First-principles data

- Fe-Pt compound Fe$_{2}$Pt$_{3}$ [I4/mmm], on the lattice of Fe2Ni3: r2SCAN (remark: without LO-TO splitting) highest optical phonon frequency at Γ 409 cm^-1
- Mo-Co compound MoCo [P4/mmm]: PBEsol (remark: without LO-TO splitting) highest optical phonon frequency at Γ 238 cm^-1
- SnZr3STe7 [P3m1], -3.6% biaxial strain in the (0001) plane, other dimensions held: rVV10 (remark: without LO-TO splitting) highest optical phonon frequency at Γ 272 cm^-1
- V-Pd compound VPd$_{7}$ [I4/mmm]: SevenNet-l3i5 (machine-learned potential) (remark: without LO-TO splitting) highest optical phonon frequency at Γ 221 cm^-1
- Mo-Pt-Co compound Mo$_{2}$PtCo [Pmm2]: PBEsol (remark: without LO-TO splitting) highest optical phonon frequency at Γ 251 cm^-1
- CdI2-type NiO$_{2}$: HSE06+D3 (remark: without LO-TO splitting) highest optical phonon frequency at Γ 711 cm^-1
- strontium calcium cadmium sulfide SrCa$_{4}$CdS$_{6}$ [C2/m], on the lattice of SrCa4CdSe6: PBEsol (remark: without LO-TO splitting) highest optical phonon frequency at Γ 231 cm^-1
- barium calcium fluoride BaCa$_{2}$F$_{6}$ [C2/m]: r2SCAN (remark: without LO-TO splitting) highest optical phonon frequency at Γ 406 cm^-1